Calculated properties

1. LiMnVO4 [#63]: r²SCAN+rVV10 theoretical density 3.81 g cm⁻³, E_hull (compound itself excluded from the hull) -8 meV/atom, crystal binding energy relative to isolated atoms 5.53 eV/atom